DFT results

* Sn2ZnCa4 (R-3m): DFT (r2SCAN) ΔE_hull 48 meV atom⁻¹, cohesive energy E_c 2.97 eV per atom, DOS(E_F) 0.06 per eV per atom, band value of the electronic specific heat coefficient 1.05 mJ/(mol K²), density ρ 3.59 g/cm3, ΔE_f with SOC -0.634 eV per atom
* PrBr3 (P63/m): r2SCAN+rVV10 heat capacity at 50 K and constant volume 46.4 J/(mol K), heat capacity at 100 K and constant volume 79.6 J/(mol K), heat capacity at 200 K and constant volume 94.0 J/(mol K), heat capacity at 298 K and constant volume 97.2 J/(mol K), heat capacity at 600 K and constant volume 99.2 J/(mol K), heat capacity at 1000 K and constant volume 99.6 J/(mol K) [experimental value: heat capacity = 101.7 J/(mol K) (298.15 K)]
* AlCo2Ge2 (P3m1): r2SCAN+rVV10, harmonic ω_upper/ω_lower of the lowest phonon gap (r2SCAN, 1 if none) 1.15, zero-point energy (r2SCAN) 40.7 meV atom⁻¹, r²SCAN-calculated S_vib at 298 K 134.0 J/(mol K)
* Mg6RhAu5 (Cmmm): DFT (r2SCAN) ΔE_hull 13 meV atom⁻¹, cohesive energy E_c 3.33 eV per atom, DOS(E_F) 0.31 per eV per atom, band value of the electronic specific heat coefficient 8.9 mJ/(mol K²), density ρ 10.06 g/cm3, ΔE_f with SOC -0.598 eV per atom